Computed values

crystal	space group	method	remark	result
Cd₄BeTe₅ (cadmium beryllium telluride)	R3m	r2SCANh+SOC	-	unit cell volume (hexagonal axes) 976.2 Å³; number of formula units Z 3
intermetallic Rh₂TaIn	Fm3̄m	r2SCAN	-	unit cell volume (16 atoms) 258.2 Å³
Ba2SnBi2	Ibam	SevenNet-l3i5 (machine-learned potential)	doubtful: it relaxed to a cell whose proportions differ from the given one's by over 8%	unit cell volume 873.1 Å³; number of formula units Z 4; volume per atom 43.65 Å³
SrCuSi	P63/mmc	r2SCAN+rVV10	-	unit cell volume 134.2 Å³; number of atoms in the cell 6